YCo9Si4 [I4/mcm]
functional: r2SCAN
site moments (Y): -0.06 μB
site moments (Si): -0.05 μB

Al(100) (Fm-3m)/Ca3Ti2O7(100) (Cmc2_1)
functional: r2SCAN+rVV10
shortest distance across: 1.82 Å
interface dipole: 2.77 eV

Pb3I4Br2 [R-3m]
functional: r2SCAN+rVV10 shifted to the HSE06 gap
refractive index at long wavelengths: 2.38
electronic permittivity: 5.66
refractive index at 589 nm: 2.54
birefringence at long wavelengths: 0.060
birefringence at 589 nm: 0.077
Abbe number: 11

β-Ga2O3, C(O)–Cl(O) pair
functional: HSE06
binding energy (positive if they attract) (Fermi level at mid-gap): -0.65 eV
binding energy (positive if they attract) (Fermi level at the conduction band's bottom): 1.39 eV
binding energy (positive if they attract) (between neutral defects): 0.65 eV

rubidium-intercalated graphite (RbC8), n-type carriers
functional: r2SCAN with spin–orbit coupling
remark: The undoped crystal's own electrons and holes change the coefficient by 10 μV/K or more up to 10²⁰ per cm³ at 300 K, up to 10²⁰ at 600 K and up to 10²¹ at 900 K, and the second set's often at heavier doping and lower temperature too. Those values hang on the overlap, and on giving electrons and holes the same relaxation time. r2SCAN can close a real gap. HSE06 gives these bands no gap
Seebeck coefficient at 600 K (doping 1e+18 per cm³): -14 μV/K
Seebeck coefficient at 600 K (doping 1e+19 per cm³): -14 μV/K
Seebeck coefficient at 600 K (doping 1e+20 per cm³): -13 μV/K
Seebeck coefficient at 600 K (doping 1e+21 per cm³): -12 μV/K

AgPdO2 [P2/m]
functional: r2SCAN
remark: without LO-TO splitting
highest zone-center phonon: 620 cm⁻¹

Sc5TiCu6 [Immm]
functional: r2SCAN
wavelength (dip in reflectance): 490 nm
reflectance (dip in reflectance): 33 %

SrGa2Te4 [I422]
functional: r2SCAN+D3(BJ)
remark: doubtful
mean electronic relative permittivity: 8.347
long-wavelength refractive index (mean over directions): 2.889

HfFe4Pd [F-43m]
functional: r2SCAN
calculated band gap: 0.00 eV

Bi4As2Se3 [P-3m1]
functional: r2SCAN+rVV10
field gradient Vzz (As): 0.049 ×10²¹ V/m²
field gradient's asymmetry (As): 0.00
quadrupole coupling size (As): 0.372 MHz
highest NQR line (As): 0.186 MHz

DyBi2O4Br [P4/mmm]
functional: r2SCAN
bulk over shear modulus: 1.78
longitudinal sound speed: 3.90 km/s
transverse sound speed: 2.21 km/s
mean sound speed: 2.46 km/s
Debye temperature: 282 K
minimum lattice thermal conductivity: 0.69 W/(m K)

RbMgAsI6 [P312], I(i), reservoirs: phases into which the host would decompose
functional: r2SCAN+rVV10 with HSE06 band edges
formation energy with Fermi level in mid gap: 0.88 eV

Y6C2Te3S [C2/m]
functional: r2SCAN
electrons per atom (filled shells, Y 4d): 2.0
electrons per atom (filled shells, C 2p): 3.4
band centre from the Fermi level (filled shells, C 2p): -2.27 eV
electrons per atom (filled shells, Te 5s): 1.6
band centre from the Fermi level (filled shells, Te 5s): -12.16 eV
electrons per atom (filled shells, Te 5p): 4.6

Pb(N3)Cl [P2_1/m]
functional: r2SCAN
field gradient Vzz (Pb): -2.81 ×10²¹ V/m²
field gradient's asymmetry (Pb): 0.62
field gradient Vzz (Cl): 2.43 ×10²¹ V/m²
field gradient's asymmetry (Cl): 0.49
quadrupole coupling size (Cl): 4.80 MHz
highest NQR line (Cl): 2.49 MHz

Cs2CdS2 [Ibam], Ga substituting for Cd, 1 in 6
functional: HSE06
substitution energy: 1.14 eV

Y6NbO12 [R-3]
functional: r2SCAN shifted to the HSE06 gap
refractive index at long wavelengths: 2.20
electronic permittivity: 4.86
refractive index at 589 nm: 2.78
birefringence at long wavelengths: 0.447
birefringence at 589 nm: 1.915
onset of direct absorption at 1 per μm: 1.75 eV